Simulation summary

CsAuCl3 (Pm-3m)
functional: r2SCAN+rVV10
plasma energy ħω_p: 3.91 eV
r.m.s. Fermi speed: 9.24 ×10⁵ m/s
interconnect figure of merit ρλ: 29.8 ×10⁻¹⁶ Ω m²

Mn2WSi (P4/mmm)
functional: r²SCAN
plasma energy ħω_p: 3.67 eV
r.m.s. Fermi speed: 5.12 ×10⁵ m/s
interconnect figure of merit ρλ: 20.0 ×10⁻¹⁶ Ω m²
min. plasma freq.: 3.07 eV
largest principal plasma frequency: 3.93 eV
ρ0λ along the best axis: 17.9 ×10⁻¹⁶ Ω m²